Within HSE06, Cu3CrSe4 [No. 215] is found to have a calculated gap of one spin of 2.93 eV.
Cu2AsF6 [No. 15] was studied in HSE06, where its calculated gap of one spin equals 4.95 eV.
Within HSE06, CsNa4Cu3F12 [No. 204] is found to have a calculated gap of one spin of 5.67 eV.
Y2MnFeCl2 [No. 156] was studied in HSE06, where its calculated gap of one spin equals 0.54 eV.
Within HSE06, BaLaMnSe4 [No. 63] is found to have a calculated gap of one spin of 1.67 eV.
CaLaFe2O6 [Pmn21] was studied in HSE06, where its calculated gap of one spin equals 2.88 eV.
CaMn7O12 [No. 204] was studied in HSE06, where its calculated gap of one spin equals 4.74 eV.
Within HSE06, KCrBrCl2 [No. 123] is found to have a calculated gap of one spin of 5.47 eV.
Within HSE06, CsV3F9 [No. 191] is found to have a calculated gap of one spin of 8.62 eV.
Within HSE06, murchisite (Cr5S6) [P-31c] is found to have a calculated gap of one spin of 1.05 eV.
Within HSE06, MgV6O15 [No. 8] is found to have a calculated gap of one spin of 3.39 eV.
Within HSE06, Ba8Nb7O24 [No. 156] is found to have a calculated gap of one spin of 1.06 eV.
K3NaCd2F9 [No. 164] was studied in HSE06, where its calculated gap of one spin equals 6.74 eV.
Ag7ScF12 [R-3] was studied in HSE06, where its calculated gap of one spin equals 3.40 eV.
CePu2Br6 [No. 12] was studied in HSE06, where its calculated gap of one spin equals 4.87 eV.
Within HSE06, Cu2MnGaSe4 [No. 82] is found to have a calculated gap of one spin of 2.52 eV.
Cs2PaMo3O12 [R-3m] was studied in HSE06, where its calculated gap of one spin equals 2.87 eV.
Within HSE06, NpOSe [No. 129] is found to have a calculated gap of one spin of 1.44 eV.
Ag7RhF12 [No. 148] was studied in HSE06, where its calculated gap of one spin equals 2.96 eV.
Ba4YPd3O12 [R-3m] was studied in HSE06, where its calculated gap of one spin equals 3.67 eV.
Within HSE06, Fr2NaMnAs2 [Ibam] is found to have a calculated gap of one spin of 1.95 eV.
Al5S8 [F-43m] was studied in HSE06, where its calculated gap of one spin equals 3.17 eV.
Within HSE06, SrLaNiO4 [Cmcm] is found to have a calculated gap of one spin of 3.52 eV.
Na4HgPu3S8 [No. 166] was studied in HSE06, where its calculated gap of one spin equals 2.00 eV.
Mn2FeSe4 [C2/m] was studied in HSE06, where its calculated gap of one spin equals 2.43 eV.
SrZn2F7 [No. 65] was studied in HSE06, where its calculated gap of one spin equals 7.76 eV.
Na2MnCrTe4 [No. 10] was studied in HSE06, where its calculated gap of one spin equals 2.05 eV.